crystal	space group	functional	CV at 50 K [J/(mol K)]	CV at 100 K [J/(mol K)]	CV at 200 K [J/(mol K)]	CV at 298 K [J/(mol K)]	CV at 600 K [J/(mol K)]	CV at 1000 K [J/(mol K)]
hexagonal NiGe (nickel germanide)	P6₃/mmc	r²SCAN	12.2	29.8	43.0	46.6	49.0	49.6
triclinic La₄Bi₂O₉	P1	r²SCAN	86	176	278	321	358	369